compound & symmetry & theory & remark & result \\
\hline
SmReCo & Cmcm, #63 & DFT (r2SCAN) & - & volume of the conventional unit cell 426.7 Å³; number of atoms in the cell 24 \\
Li2HgSiSe4 & I-42m & MACE-MPA-0 (machine-learned potential) & - & volume of the conventional unit cell 395.3 Å³; number of atoms in the cell 16 \\
Al$_3$BN$_4$ & Cm, #8 & DFT (r2SCAN) & - & volume of the conventional unit cell (16 atoms) 148.5 Å³; volume per atom 9.280 Å³ \\
Nb$_2$WMo & Fm$\bar{3}$m, #225 & optB86b-vdW & - & volume of the conventional unit cell 266.2 Å³; number of atoms in the cell 16 \\
Fe$_2$NiIr$_6$ & P4$_2$/mnm, #136 & DFT (r2SCAN) & - & volume of the conventional unit cell 241.7 Å³; number of formula units Z 2 \\
Sc6MnNi & Pnma & DFT (r2SCAN) & - & volume of the conventional unit cell 682.9 Å³; number of formula units Z 4; volume per atom 21.34 Å³ \\
InMnGaH$_6$ & P312, #149 & DFT-PBEsol & doubtful & volume of the conventional unit cell 86.56 Å³; number of formula units Z 1 \\
ZrMoW$_4$ & F$\bar{4}$3m, #216 & LAK & - & volume of the conventional unit cell (24 atoms) 431.2 Å³ \\
RuCoAl$_2$ & Cmmm, #65 & DFT-PBEsol & - & volume of the conventional unit cell 196.8 Å³; number of formula units Z 4; volume per atom 12.30 Å³ \\
In4Te3 & Pnnm & DFT-PBEsol & - & volume of the conventional unit cell 871.6 Å³; number of formula units Z 4; volume per atom 31.13 Å³ \\
HfSbTe & Immm & r²SCAN+rVV10 & - & volume of the conventional unit cell (Z = 4) 300.7 Å³; volume per atom 25.06 Å³ \\
Na$_2$PmSmS$_4$ & P2/m, #10 & DFT (r2SCAN) & - & volume of the conventional unit cell 191.2 Å³; number of atoms in the cell 8; volume per atom 23.90 Å³ \\
K$_3$NaAg$_8$ & P3m1, #156 & DFT-PBE & - & volume of the conventional unit cell 290.4 Å³; number of formula units Z 1 \\
Zr$_2$N$_2$O & I4/mmm, #139 & PET-MAD-S 1.6 (machine-learned potential) & - & volume of the conventional unit cell 177.9 Å³; number of formula units Z 2; volume per atom 17.79 Å³ \\
Ge$_2$Sc & Fmmm, #69 & HISS & - & volume of the conventional unit cell 221.3 Å³; number of atoms in the cell 12 \\
LiPaN$_2$ & R$\bar{3}$m, #166 & optB86b-vdW & - & volume of the conventional unit cell (hexagonal axes) 300.7 Å³; number of atoms in the cell 24 \\
LuTi$_2$AlGa$_3$ & Fmm2, #42 & DFT (r2SCAN) & - & volume of the conventional unit cell (28 atoms) 483.6 Å³ \\
C14 zirconium dialuminide & P6$_3$/mmc, #194 & DFT (r2SCAN) & - & volume of the conventional unit cell (Z = 4) 211.0 Å³; volume per atom 17.58 Å³ \\
TiNbSi$_4$ & F222, #22 & PET-OMAD-S (machine-learned potential) & - & volume of the conventional unit cell 339.0 Å³; number of formula units Z 4; volume per atom 14.13 Å³ \\
Cs₂RbK₃At₆ & Cm, No. 8 & optB88-vdW & - & volume of the conventional unit cell 1264 Å³; number of atoms in the cell 24; volume per atom 52.65 Å³ \\
K$_2$LiCrH$_6$ & P$\bar{3}$m1, #164 & DFT (r2SCAN) & - & volume of the conventional unit cell (Z = 1) 139.6 Å³ \\
anatase-type zirconium dioxide & I4$_1$/amd, #141 & rigid-ion Morse (force field) & - & volume of the conventional unit cell (Z = 4) 171.0 Å³ \\
TaFe3 & P4/mmm & DFT (r2SCAN) & - & volume of the conventional unit cell 51.16 Å³; number of formula units Z 1 \\
PbHgSe$_2$ & P3m1, #156 & r²SCAN+rVV10 & - & volume of the conventional unit cell (4 atoms) 134.0 Å³; volume per atom 33.49 Å³ \\
Fe$_{13}$Ga$_3$ & Amm2, #38 & DFT (r2SCAN) & - & volume of the conventional unit cell (32 atoms) 386.7 Å³ \\
WCo$_3$Ni$_4$ & I4/mmm, #139 & MACE-MPA-0 (machine-learned potential) & - & volume of the conventional unit cell 183.6 Å³; number of atoms in the cell 16 \\
PbInSeBr & R3m, #160 & DFT (r2SCAN) & - & volume of the conventional unit cell (hexagonal axes) 784.8 Å³; number of formula units Z 6 \\
CSi$_3$ & P$\bar{4}$m2, #115 & DFT-PBEsol & - & volume of the conventional unit cell (Z = 1) 58.42 Å³; volume per atom 14.60 Å³ \\
Zn3CdSe4O12 & P-1 & SevenNet-0 (machine-learned potential) & - & volume of the conventional unit cell 252.7 Å³; number of formula units Z 1; volume per atom 12.63 Å³ \\
NbFe$_3$Ga$_2$ & P$\bar{3}$m1, #164 & MACE-MPA-0 (machine-learned potential) & - & volume of the conventional unit cell (12 atoms) 156.7 Å³; volume per atom 13.06 Å³ \\
ScTiRh$_4$Al$_2$ & P4/mmm, #123 & DFT (r2SCAN) & - & volume of the conventional unit cell (8 atoms) 115.1 Å³; volume per atom 14.39 Å³ \\
NaLi$_2$As & Fm$\bar{3}$m, #225 & DFT (r2SCAN) & - & volume of the conventional unit cell 261.3 Å³; number of atoms in the cell 16 \\